DFT results

crystal	space group	case	method	remark	result
LiBH4	Pnma	neutral Li vacancy, Li-rich	r²SCAN	-	defect formation energy without geometry optimisation 5.65 eV; change in net magnetisation 1 μB
Sc4MgPd5	P4/mmm	neutral Vac_Sc center, site 2g at 0 0 0.4, Sc-rich	r²SCAN	-	defect formation energy without geometry optimisation 2.68 eV; change in net magnetisation 0.0 μB
Ba3Al2Ge2	Immm	neutral Vac_Al center, Al-rich	r²SCAN	-	defect formation energy without geometry optimisation 1.83 eV
Ga3AlO6	R-3	neutral Vac_Ga center, site 6c at 0 0 0.18, Ga-rich	r²SCAN	-	defect formation energy without geometry optimisation 10.92 eV; change in net magnetisation 3 μB
Ca3Zn3Te2O12	Ia-3d	neutral Vac_Zn center, Zn-rich	r²SCAN	-	defect formation energy without geometry optimisation 7.15 eV; change in net magnetisation 2 μB
YZnAl	P63/mmc	neutral Vac_Y center, Y-rich	r²SCAN	-	defect formation energy without geometry optimisation 3.51 eV
Ni3P	Pnma	neutral Ni vacancy, site 8d at 0.17 0.06 0.62, Ni-rich	r²SCAN	-	defect formation energy without geometry optimisation 0.87 eV; change in net magnetisation 0.0 μB
Mg3TiNi2	Fd-3m	neutral Ni vacancy, Ni-rich	r²SCAN	-	defect formation energy without geometry optimisation 2.07 eV; change in net magnetisation 0.0 μB
Zr3Al3C5	P63/mmc	neutral C vacancy, site 4f at 1/3 2/3 0.05, C-rich	r²SCAN	-	defect formation energy without geometry optimisation 2.76 eV; change in net magnetisation 0.0 μB
LiCaP3O9	P-1	neutral Vac_Ca center, Ca-rich	r²SCAN	-	defect formation energy without geometry optimisation 13.40 eV; change in net magnetisation 2 μB
Co2GaAl	P4/mmm	neutral Vac_Ga center, Ga-rich	r²SCAN	ends as Co on Ga's site beside a vacancy of Co	defect formation energy without geometry optimisation 2.66 eV; change in net magnetisation 2.1 μB
cesium difluorophosphate	Pnma	neutral Vac_P center, P-rich	r²SCAN	-	defect formation energy without geometry optimisation 16.42 eV; change in net magnetisation 1 μB
BeSnP2	I-42d	neutral Be vacancy, Be-rich	r²SCAN	-	defect formation energy without geometry optimisation 3.71 eV; change in net magnetisation 0.0 μB
kesterite-type CZTS	-	neutral Vac_Cu center, site 2c at 0 0.5 0.25, Cu-rich	r²SCAN	-	defect formation energy without geometry optimisation 0.78 eV
hafnia	P42/nmc	neutral Vac_O center, O-rich	r²SCAN	-	defect formation energy without geometry optimisation 6.69 eV; change in net magnetisation 0.0 μB
Mn5ON4	Immm	neutral Vac_N center, site 4j at 0.5 0 0.3, N-rich	r²SCAN	-	defect formation energy without geometry optimisation 1.02 eV; change in net magnetisation 0.2 μB
Nb2(PO4)3	C2/c	neutral Vac_Nb center, Nb-rich	r²SCAN	-	defect formation energy without geometry optimisation 12.40 eV